## corundum-type In2O3 (#167)
DFT (PBEsol) results
unit cell volume (hexagonal axes, 30 atoms): 383.7 Å³

## hexagonal K12OS5 (#189)
r2SCAN+rVV10 results
unit cell volume (Z = 1): 495.5 Å³

## rhombohedral cesium yttrium telluride (CsYTe2) (#166)
r2SCAN+rVV10 results
unit cell volume (hexagonal axes): 1404 Å³
number of atoms in the cell: 36

## rhombohedral ordered Y2SiSe0.5S0.5 (#160)
DFT (r2SCAN) results
unit cell volume (hexagonal axes): 1184 Å³
number of atoms in the cell: 48

## hexagonal Cu-Al compound CuAl5 (#189)
DFT-LDA results
unit cell volume: 89.59 Å³
number of formula units Z: 1
volume per atom: 14.93 Å³

## Li2MgZnBi2 (P-4m2)
DFT (r2SCAN) results
unit cell volume: 147.6 Å³
number of atoms in the cell: 6

## trigonal ZrMoCN (#156)
DFT (r2SCAN) results
unit cell volume (4 atoms): 46.83 Å³

## orthorhombic Pb2SeTe (#25)
DFT (r2SCAN) results
unit cell volume: 131.0 Å³
number of formula units Z: 1